Calculations on Au (gold) (space group #229) with SevenNet-l3i5 (machine-learned potential) yield a unit cell volume of 36.58 Å³ and a number of atoms in the cell of 2.
With DFT-r2SCAN, we obtain for HoK3O8P2 (space group #11) a conventional cell volume of 384.4 Å³ and a number of formula units Z of 2.
With MACE-MPA-0 (machine-learned potential), we obtain for ordered Mg0.5Zn0.5Se0.75Te0.25 (space group #5) a volume of the unit cell (16 atoms) of 431.5 Å³.
Calculations on tetragonal YC2 (space group I4/mmm) with DFT-PBE yield a conventional cell volume (6 atoms) of 83.76 Å³ and a volume per atom of 13.96 Å³.
With DFT-PBE, we obtain for face-centered cubic iridium a unit cell volume of 57.77 Å³, a number of atoms in the cell of 4 and a volume per atom of 14.44 Å³.
Calculations on BiNaO6Ta2 (space group #225) with DFT-PBEsol yield a conventional cell volume (Z = 4) of 512.1 Å³.
With DFT (LDA), we obtain for AlAs3In2 (space group #156) a conventional cell volume (6 atoms) of 153.2 Å³.
Calculations on Ga3Te2 (space group #164) with r2SCAN+rVV10 yield a cell volume (Z = 4) of 565.6 Å³.
Calculations on AuCs (space group Pm-3m) with PET-MAD-S 1.6 (machine-learned potential) yield a unit cell volume (Z = 1) of 77.01 Å³.
With DFT-r2SCAN, we obtain for GeNbZr (space group #139) a volume of the unit cell of 223.6 Å³, a number of atoms in the cell of 12 and a volume per atom of 18.63 Å³.
Calculations on ZrWSi (space group P3m1) with SCAN yield a conventional cell volume (3 atoms) of 53.79 Å³ and a volume per atom of 17.93 Å³.
With DFT-PBEsol, we obtain for Ta4N3 (space group Fmmm) a volume of the unit cell of 325.1 Å³ and a number of atoms in the cell of 28.
Calculations on CrH2ORb (space group #40) with DFT-r2SCAN yield a cell volume V of 301.2 Å³ and a number of atoms in the cell of 20.
With DFT-HSE06, we obtain for Ni2Ag3 (space group R-3m) (remark: doubtful) a unit cell volume (hexagonal axes, Z = 3) of 231.6 Å³.
Calculations on Re4Ti5Zn (space group #166) with DFT-r2SCAN yield a cell volume V (hexagonal axes, 30 atoms) of 450.3 Å³.
With DFT-r2SCAN, we obtain for V6WY (space group #11) a cell volume (48 atoms) of 796.8 Å³.
Calculations on GaAl4P5 (space group R3m) with PET-OMat-S+D3(BJ) (machine-learned potential) yield a volume of the unit cell (hexagonal axes) of 607.3 Å³, a number of formula units Z of 3 and a volume per atom of 20.24 Å³.
Calculations on cristobalite-type aluminum phosphate (space group #82) with PET-MAD-S 1.6 (machine-learned potential) yield a unit cell volume (Z = 2) of 185.7 Å³.
With WC, we obtain for BaHf2O6Pb (space group #123) a cell volume of 141.3 Å³, a number of formula units Z of 1 and a volume per atom of 14.13 Å³.
With SevenNet-0 (machine-learned potential), we obtain for MgZnSn2O6 (space group R3) a unit cell volume (hexagonal axes) of 354.8 Å³ and a number of atoms in the cell of 30.
Calculations on BaSrO2 (space group P4/mmm) with DFT-PBEsol yield a unit-cell volume (4 atoms) of 75.69 Å³.
Calculations on Ba3AlHO4 (space group I4/mcm) with r2SCAN+rVV10 yield a unit cell volume of 591.1 Å³ and a number of formula units Z of 4.
Calculations on FrRbAg2TeSe (space group C2/m) with DFT-r2SCAN yield a volume of the unit cell of 821.1 Å³, a number of formula units Z of 4 and a volume per atom of 34.21 Å³.
Calculations on C2GdI2Y (space group #8) with r2SCAN+rVV10 yield a conventional cell volume of 298.2 Å³, a number of atoms in the cell of 12 and a volume per atom of 24.85 Å³.
Calculations on MoW6 (space group #69) with GFN1-xTB (tight binding) yield a conventional cell volume of 484.0 Å³ and a number of formula units Z of 4.
With SevenNet-0 (machine-learned potential), we obtain for BrCa2IO4Y2 (space group #99) a conventional cell volume of 416.2 Å³ and a number of formula units Z of 2.
With DFT-HSE06, we obtain for Rb2ZrBr6 (space group Fm-3m) a volume of the unit cell (36 atoms) of 1300 Å³.
With DFT-r2SCAN, we obtain for CaO6SrTi2 (space group #26) a volume of the unit cell of 232.2 Å³, a number of formula units Z of 2 and a volume per atom of 11.61 Å³.
Calculations on Ag2Gd (space group #139) with PET-OMat (a learned potential that was trained on PBE), at its own relaxed structure and not DFT's yield a conventional cell volume of 134.0 Å³, a number of atoms in the cell of 6 and a volume per atom of 22.34 Å³.
Calculations on MnFe5P (space group P4/mmm) with PET-OMat-S (machine-learned potential) yield a cell volume V of 79.78 Å³ and a number of atoms in the cell of 7.
Calculations on Cu5TeS4 (space group P-1) with r2SCAN+rVV10 yield a conventional cell volume of 720.0 Å³, a number of atoms in the cell of 40 and a volume per atom of 18.00 Å³.
With DFT-PBE, we obtain for CdMgTe2 (space group #156) a conventional cell volume of 141.5 Å³, a number of formula units Z of 1 and a volume per atom of 35.37 Å³.